r²SCAN predicts that O8 W3 (Cmmm, No. 65) has a cell volume (22 atoms) of 251.5 Å³. r²SCAN+rVV10 predicts that TlOBr (R-3m) has a volume of the unit cell (hexagonal axes) of 367.6 Å³ and a number of atoms in the cell of 18. r²SCAN gives Eu1 O8 Os2 Tl1 (C2/c, No. 15) a unit cell volume (48 atoms) of 642.2 Å³. r²SCAN gives Al1 Ge2 Mg1 Mn2 (P4mm, No. 99) a cell volume V (6 atoms) of 100.0 Å³. r²SCAN+rVV10 predicts that Cl3 Cs1 (Pnma, No. 62) has a cell volume V of 522.2 Å³, a number of formula units Z of 4 and a volume per atom of 32.64 Å³. TM gives hexagonal La2O3 (P-3m1) a volume of the unit cell (Z = 1) of 81.21 Å³. LDA predicts that palladous chloride (C2/c, No. 15) has a unit-cell volume (12 atoms) of 249.7 Å³ and a volume per atom of 20.81 Å³. AM05 gives Zn3Ge (I4/mmm) a cell volume V (8 atoms) of 119.8 Å³. r²SCAN predicts that Pd1 Sc1 Zn1 (Pnma, No. 62) has a volume of the conventional unit cell of 204.4 Å³, a number of formula units Z of 4 and a volume per atom of 17.03 Å³. r²SCAN predicts that gallium orthotantalate (Pnc2, No. 30) has a unit-cell volume of 127.6 Å³ and a number of formula units Z of 2. PET-OMat-S (machine-learned potential) gives As2 In3 Sb1 (P3m1, No. 156) a unit cell volume (12 atoms) of 383.3 Å³. MACE-MPA-0 (machine-learned potential) gives Co1 Mo1 Ni1 Si6 (I4mm, No. 107) a unit cell volume (Z = 2) of 249.2 Å³ and a volume per atom of 13.84 Å³. r²SCAN gives Cd1 Mg4 Pd3 (R-3m, No. 166) a unit-cell volume (hexagonal axes, Z = 3) of 403.1 Å³. r²SCAN predicts that Ag2 Nb1 O6 Ta1 (C2, No. 5) has a unit-cell volume of 318.1 Å³, a number of atoms in the cell of 20 and a volume per atom of 15.91 Å³. GFN1-xTB (tight binding) predicts that Mo1 Nb7 (I4/mmm, No. 139) has a conventional cell volume (16 atoms) of 297.2 Å³. r²SCAN gives Li2 S4 Si1 Zn1 (Pc, No. 7) a unit cell volume of 311.0 Å³ and a number of formula units Z of 2.